Computed values

Compound & Symmetry & Theory & Result & observed \\
\hline
C₁₁H₁₄N₂O₄ & P2₁, #4 & r2SCAN+rVV10 & E_hull 268 meV/atom; cohesive energy (E_coh) 4.71 eV per atom; mass per unit volume 1.49 g/cm³ & - \\
CoBiLi₄O₆ & C2, #5 & r2SCAN+U & E_hull 2 meV/atom; mass per unit volume 5.77 g/cm³; spin-orbit-corrected formation energy per atom -1.693 eV per atom & - \\
Cr₄FeAgSe₈ & F-43m, #216 & r2SCAN & E_hull 0.0 meV/atom; cohesive energy (E_coh) 3.68 eV per atom; mass per unit volume 5.60 g/cm³ & - \\
BiIn2AlS6 & C2/c & r2SCAN+rVV10 & E_hull 86 meV/atom; cohesive energy (E_coh) 3.74 eV per atom; mass per unit volume 4.37 g/cm³; spin-orbit-corrected formation energy per atom -0.699 eV per atom & - \\
C7H11Cl4N2Sb & C2/c & r2SCAN+rVV10 & E_hull 148 meV/atom; cohesive energy (E_coh) 4.24 eV per atom; mass per unit volume 2.10 g/cm³; spin-orbit-corrected formation energy per atom -0.345 eV per atom & - \\
C₆H₅CuOS & P2₁2₁2₁, #19 & r2SCAN+rVV10 & E_hull 207 meV/atom; cohesive energy (E_coh) 4.99 eV per atom; mass per unit volume 2.21 g/cm³ & - \\
ScBaF₅ & C2/c, #15 & r2SCAN & E_hull 32 meV/atom; cohesive energy (E_coh) 5.74 eV per atom; mass per unit volume 4.83 g/cm³ & - \\
C₉H₁₅NO₄ & P-1, #2 & r2SCAN+rVV10 & E_hull 152 meV/atom; cohesive energy (E_coh) 4.55 eV per atom; mass per unit volume 1.44 g/cm³ & - \\
Cs2Rb2BeSb2 & R-3m & r2SCAN+rVV10 & E_hull 6 meV/atom; cohesive energy (E_coh) 2.31 eV per atom; mass per unit volume 3.53 g/cm³; spin-orbit-corrected formation energy per atom -0.498 eV per atom & - \\
BeS (beryllium sulfide) & P4₂/mnm, #136 & r2SCAN & E_hull 59 meV/atom; cohesive energy (E_coh) 4.54 eV per atom; mass per unit volume 2.26 g/cm³ & BeS (F-43m): cohesive energy 200 kcal/mol, or 4.34 eV per atom (four-coordinate structure); BeS (ZnS type, F-43m): density 2.36 g/cm³ \\
CrF3 & P4/mbm & r2SCAN+U & E_hull 22 meV/atom; mass per unit volume 3.45 g/cm³ & CrF3 (rhombohedral, R-3c): density 3.78 g/cm³ (specific gravity) \\
C16H16Cl2N4 & P-1 & r2SCAN+rVV10 & E_hull 271 meV/atom; cohesive energy (E_coh) 4.85 eV per atom; mass per unit volume 1.43 g/cm³ & - \\